DFT results

Q: What does r2SCAN with HSE06 band edges give for a Ta self-interstitial (Taᵢ) in M-yttrium tantalate (remark: further charges may be stable)?
A: The unpaired electrons (charge +5) is 0.00, the unpaired electrons (charge +3) is 0.00, the unpaired electrons (charge +1) is 0.00, the unpaired electrons (charge 0) is 1 and the unpaired electrons (charge -1) is 0.00.